First-principles data

Task: estimate the DFT (r2SCAN) result for Ta6WAl (Pm-3).
Answer: convex hull distance ΔE_hull 40 meV/atom, cohesive energy of the solid 7.52 eV per atom, DOS at EF 0.83 per eV per atom, Sommerfeld parameter γ from the bare DOS at EF 15.68 mJ/(mol K²), density ρ 15.37 g cm⁻³ and ΔEf with SOC -0.107 eV per atom

Q: What does r²SCAN+rVV10 give for ZrTi2Te6 (P-31m)?
A: The convex hull distance ΔE_hull is 13 meV/atom, the cohesive energy of the solid is 4.32 eV per atom, the DOS at EF is 0.37 per eV per atom, the Sommerfeld parameter γ from the bare DOS at EF is 7.83 mJ/(mol K²), the density ρ is 6.16 g cm⁻³ and the ΔEf with SOC is -0.889 eV per atom.

Task: estimate the DFT (r2SCAN) result for Zr6C3N2 (C2/m).
Answer: convex hull distance ΔE_hull 0.0 meV/atom, cohesive energy of the solid 7.41 eV per atom, DOS at EF 0.30 per eV per atom, Sommerfeld parameter γ from the bare DOS at EF 7.7 mJ/(mol K²) and density ρ 6.65 g cm⁻³

Task: estimate the DFT (r2SCAN) result for AgPt3O6 (Cmmm).
Answer: convex hull distance ΔE_hull 0.0 meV/atom, cohesive energy of the solid 4.28 eV per atom, DOS at EF 0.23 per eV per atom, Sommerfeld parameter γ from the bare DOS at EF 5.4 mJ/(mol K²), density ρ 11.21 g cm⁻³ and ΔEf with SOC -0.594 eV per atom

Task: estimate the DFT (r2SCAN) result for Ba2SrYO4 (P2/m).
Answer: convex hull distance ΔE_hull 78 meV/atom, cohesive energy of the solid 5.60 eV per atom, DOS at EF 0.22 per eV per atom, Sommerfeld parameter γ from the bare DOS at EF 4.24 mJ/(mol K²) and density ρ 6.01 g cm⁻³

Q: What does DFT (r2SCAN) give for NiRu2Pt2 (I4/mmm)?
A: The convex hull distance ΔE_hull is 26 meV/atom, the cohesive energy of the solid is 5.77 eV per atom, the DOS at EF is 1.02 per eV per atom, the Sommerfeld parameter γ from the bare DOS at EF is 11.95 mJ/(mol K²), the density ρ is 15.78 g cm⁻³ and the ΔEf with SOC is -0.045 eV per atom.

Task: estimate the DFT (r2SCAN) result for SrMnIrAs2 (I-4m2).
Answer: convex hull distance ΔE_hull 98 meV/atom, cohesive energy of the solid 4.33 eV per atom, DOS at EF 0.44 per eV per atom, Sommerfeld parameter γ from the bare DOS at EF 5.20 mJ/(mol K²), density ρ 7.98 g cm⁻³ and ΔEf with SOC -0.749 eV per atom

Q: What does r²SCAN+rVV10 give for Sn3AsTe2 (I4/mmm)?
A: The convex hull distance ΔE_hull is 63 meV/atom, the cohesive energy of the solid is 3.24 eV per atom, the DOS at EF is 0.49 per eV per atom, the Sommerfeld parameter γ from the bare DOS at EF is 6.96 mJ/(mol K²), the density ρ is 6.59 g cm⁻³ and the ΔEf with SOC is -0.149 eV per atom.

Task: estimate the DFT (r2SCAN) result for YAg5Al2 (Immm).
Answer: convex hull distance ΔE_hull 105 meV/atom, cohesive energy of the solid 3.36 eV per atom, DOS at EF 0.38 per eV per atom, Sommerfeld parameter γ from the bare DOS at EF 7.20 mJ/(mol K²) and density ρ 7.47 g cm⁻³

Task: estimate the DFT (r2SCAN) result for Ti2WRu (P4/mmm).
Answer: convex hull distance ΔE_hull 81 meV/atom, cohesive energy of the solid 6.28 eV per atom, DOS at EF 0.72 per eV per atom, Sommerfeld parameter γ from the bare DOS at EF 6.76 mJ/(mol K²), density ρ 10.45 g cm⁻³ and ΔEf with SOC -0.371 eV per atom

Q: What does DFT (r2SCAN) give for Zr3Pd2ZnAl3 (P-62m)?
A: The convex hull distance ΔE_hull is 95 meV/atom, the cohesive energy of the solid is 4.79 eV per atom, the DOS at EF is 0.58 per eV per atom, the Sommerfeld parameter γ from the bare DOS at EF is 12.33 mJ/(mol K²) and the density ρ is 6.63 g cm⁻³.

Q: What does DFT (r2SCAN) give for LaAuIn3 (I4mm)?
A: The convex hull distance ΔE_hull is 0.0 meV/atom, the cohesive energy of the solid is 3.53 eV per atom, the DOS at EF is 0.28 per eV per atom, the Sommerfeld parameter γ from the bare DOS at EF is 3.30 mJ/(mol K²), the density ρ is 8.87 g cm⁻³ and the ΔEf with SOC is -0.635 eV per atom.

Q: What does r²SCAN+rVV10 give for PdTiSe4 (P2/m)?
A: The convex hull distance ΔE_hull is 72 meV/atom, the cohesive energy of the solid is 4.10 eV per atom, the DOS at EF is 0.25 per eV per atom, the Sommerfeld parameter γ from the bare DOS at EF is 3.48 mJ/(mol K²) and the density ρ is 5.84 g cm⁻³.

Q: What does DFT (r2SCAN) give for ThNiCd (Cmcm)?
A: The convex hull distance ΔE_hull is 0.0 meV/atom, the cohesive energy of the solid is 4.27 eV per atom, the DOS at EF is 0.50 per eV per atom, the Sommerfeld parameter γ from the bare DOS at EF is 3.51 mJ/(mol K²), the density ρ is 10.25 g cm⁻³ and the ΔEf with SOC is -0.399 eV per atom.

Q: What does r²SCAN+rVV10 give for Y6AsTe5 (C2/m)?
A: The convex hull distance ΔE_hull is 12 meV/atom, the cohesive energy of the solid is 5.11 eV per atom, the DOS at EF is 0.46 per eV per atom, the Sommerfeld parameter γ from the bare DOS at EF is 13.2 mJ/(mol K²), the density ρ is 6.09 g cm⁻³ and the ΔEf with SOC is -1.628 eV per atom.

Q: What does DFT (r2SCAN) give for SmPtSi (I41md) (remark: 4f levels left out)?
A: The convex hull distance ΔE_hull is 0.0 meV/atom, the DOS at EF is 0.62 per eV per atom, the Sommerfeld parameter γ from the bare DOS at EF is 4.35 mJ/(mol K²), the density ρ is 9.96 g cm⁻³ and the ΔEf with SOC is -1.252 eV per atom.

Task: estimate the DFT (r2SCAN) result for VNiPt3 (C2/c).
Answer: convex hull distance ΔE_hull 47 meV/atom, cohesive energy of the solid 5.67 eV per atom, DOS at EF 1.04 per eV per atom, Sommerfeld parameter γ from the bare DOS at EF 12.30 mJ/(mol K²), density ρ 16.52 g cm⁻³ and ΔEf with SOC -0.384 eV per atom

Q: What does DFT (r2SCAN) give for HfCuZn4 (P4/mmm)?
A: The convex hull distance ΔE_hull is 78 meV/atom, the cohesive energy of the solid is 2.82 eV per atom, the DOS at EF is 0.34 per eV per atom, the Sommerfeld parameter γ from the bare DOS at EF is 4.86 mJ/(mol K²), the density ρ is 9.52 g cm⁻³ and the ΔEf with SOC is -0.129 eV per atom.

Q: What does r²SCAN+rVV10 give for Eu4As2O (I4/mmm)?
A: The convex hull distance ΔE_hull is 3 meV/atom, the cohesive energy of the solid is 4.55 eV per atom, the DOS at EF is 0.09 per eV per atom, the Sommerfeld parameter γ from the bare DOS at EF is 1.47 mJ/(mol K²) and the density ρ is 7.32 g cm⁻³.

Q: What does DFT (r2SCAN) give for Sr3La3Ge4 (Amm2)?
A: The convex hull distance ΔE_hull is 80 meV/atom, the cohesive energy of the solid is 4.03 eV per atom, the DOS at EF is 0.21 per eV per atom, the Sommerfeld parameter γ from the bare DOS at EF is 4.9 mJ/(mol K²) and the density ρ is 5.31 g cm⁻³.

Task: estimate the DFT (r2SCAN) result for Mg3ZrIr4 (Im-3m).
Answer: convex hull distance ΔE_hull 24 meV/atom, cohesive energy of the solid 5.51 eV per atom, DOS at EF 0.28 per eV per atom, Sommerfeld parameter γ from the bare DOS at EF 5.20 mJ/(mol K²), density ρ 12.5 g cm⁻³ and ΔEf with SOC -0.577 eV per atom

Q: What does DFT (r2SCAN) give for BaIr2PdGa4 (R-3m)?
A: The convex hull distance ΔE_hull is 82 meV/atom, the cohesive energy of the solid is 4.52 eV per atom, the DOS at EF is 0.32 per eV per atom, the Sommerfeld parameter γ from the bare DOS at EF is 6.00 mJ/(mol K²), the density ρ is 9.91 g cm⁻³ and the ΔEf with SOC is -0.544 eV per atom.

Q: What does r²SCAN+rVV10 give for Cs2Pu3Br8 (C2/m)?
A: The convex hull distance ΔE_hull is 48 meV/atom, the cohesive energy of the solid is 3.74 eV per atom, the DOS at EF is 0.31 per eV per atom, the Sommerfeld parameter γ from the bare DOS at EF is 9.4 mJ/(mol K²), the density ρ is 5.36 g cm⁻³ and the ΔEf with SOC is -1.796 eV per atom.

Task: estimate the DFT (r2SCAN) result for Y6Ni2Cu (Immm).
Answer: convex hull distance ΔE_hull 33 meV/atom, cohesive energy of the solid 4.41 eV per atom, DOS at EF 0.87 per eV per atom, Sommerfeld parameter γ from the bare DOS at EF 18.36 mJ/(mol K²) and density ρ 5.44 g cm⁻³